Simulation summary

formula & symmetry & functional & result \\
\hline
cerous oxide (Ce$_{2}$O$_{3}$) & #164 & optB86b-vdW & unit cell volume 75.70 Å³; number of formula units Z 1 \\
Nb$_{2}$Br$_{7}$Cl & #8 & rVV10 & unit cell volume 568.9 Å³; number of formula units Z 2 \\
CdIr2Sn2 & P-3m1 & HSE06 & unit cell volume 96.23 Å³; number of atoms in the cell 5 \\
Pt$_{2}$Rh$_{3}$Al$_{5}$ & #123 & r2SCAN & unit cell volume (Z = 1) 137.0 Å³ \\
B2 MgAu & #221 & PBE & unit cell volume (2 atoms) 36.07 Å³; volume per atom 18.03 Å³ \\
Sr$_{2}$MgSn$_{2}$ & #12 & r2SCAN & unit cell volume (Z = 4) 638.0 Å³ \\
MnCoSi & #194 & PBEsol & unit cell volume 65.87 Å³; number of atoms in the cell 6 \\
Sc$_{3}$Ru$_{2}$Tl & #123 & HSE06 & unit cell volume (Z = 1) 110.7 Å³ \\